Simulation summary

formula  symmetry  system  theory  remark  result
Ag2AsCr2S6  C2/m  -  r2SCAN meta-GGA  -  E_form -0.54 eV per atom
BaSrFe2O6  Fm-3m  -  r2SCAN+SOC  -  magnetic moment per atom 0.80 μ_B/atom
Ag2CdSeSiTe3  Cm  -  HSE06 hybrid DFT  -  calculated bandgap energy 1.14 eV
Nb2AlC(0001) (P63/mmc)/LiF(100) (Fm-3m) interface, lattice match 2  -  -  r2SCAN+rVV10 with HSE06 band edges  this method failed a lab check: a barrier's change between two metals on one substrate  Ec − EF at the interface 4.43 eV; EF − Ev at the interface 7.41 eV
Co2F2O3Se  Pnma  -  r2SCAN+U  -  EFG Vzz (F) -6.27 ×10²¹ V/m²; EFG asymmetry parameter η at the F site 0.44
CuF6MgRb  Imma  -  r2SCAN meta-GGA  -  mh* (∥ a) 5.4 mₑ
ordered PbZnS0.5Se1.5  Pm  -  HSE06 hybrid DFT  -  calculated bandgap energy 0.43 eV
MgSc3Zn2  P4/mmm  -  r2SCAN meta-GGA  -  average volume per atom 20.1 A^3/atom
CrF6Mg  P312  point defect Vac_F[0], 24-atom supercell  HSE12s  -  calculated gap between the highest occupied and lowest unoccupied levels 1.868 eV; total spin magnetic moment of the cell 7 μ_B; largest on-site spin moment 2.497 μ_B
Au5Pd6Ti  Cmmm  -  r2SCAN meta-GGA  -  ratio of absorption cross-section to particle volume for a small sphere suspended in water at wavelengths of 400 to 700 nm 13 μm²/μm³; ratio of absorption cross-section to particle volume for a small sphere suspended in water at wavelengths of 700 to 1350 nm 3.5 μm²/μm³
CrNbO3  R-3  -  WC  -  mean density of states in a window of roughly ±0.2 eV centred on EF 0.445 states/eV per atom; spin polarisation near the Fermi level 13.08 %; largest on-site spin moment 2.103 μ_B
V2CP MAX phase  P63/mmc  spin-orbit: if heavy  isotropic Eliashberg theory in r2SCAN  -  Tc from the isotropic Eliashberg equations using r2SCAN with any SOC correction applied 0.2 K
Na2O4Os  P-62m  hole carriers  r2SCAN + SOC  The undoped crystal's own electrons and holes change the coefficient by 10 μV/K or more up to 10¹⁹ per cm³ at 600 K and up to 10²⁰ at 900 K, and the second set's often at heavier doping and lower temperature too. Those values hang on the gap, and on giving electrons and holes the same relaxation time. r2SCAN usually makes a gap too narrow. HSE06 gives these bands a gap of 1.79 eV  (PF/τ)_max (300 K) 38 ×10¹⁰ W/(m K² s); (PF/τ)_max (600 K) 71 ×10¹⁰ W/(m K² s); (PF/τ)_max (900 K) 90 ×10¹⁰ W/(m K² s)
PbCd2SeTe2  Cm  -  r2SCAN meta-GGA  -  lowest q = 0 optical phonon frequency ν_opt (minus sign if imaginary) 22.87 1/cm; ⟨ε∞⟩ 7.466; directionally averaged long-wavelength refractive index 2.732
NaCa2PuF8  I4/mmm  -  r2SCAN+U  -  Pu local moment 4.45 μ_B
InAlO3  Pnma  electrons  HSE06 + SOC  -  Seebeck coefficient S at T = 300 K and doping concentration 1e+18 cm⁻³ -340 uV/K; Seebeck coefficient S at T = 300 K and doping concentration 1e+19 cm⁻³ -157 uV/K; Seebeck coefficient S at T = 300 K and doping concentration 1e+20 cm⁻³ -44 uV/K